## Lu2ScSe4 (space group Cmmm, no. 65)
r2SCAN+rVV10 results
energy width ΔE of the transparent range above the lowest plasmon resonance: 0.90 eV
width of the spectral range with hyperbolic behavior: 0.01 eV
C*: 13
L*: 51
a* (+ red, − green): 0.00
yellowness (b*): -13

## MgPdBi (space group F-43m, no. 216)
DFT-r2SCAN results
cell volume per atom: 22.5 A^3/atom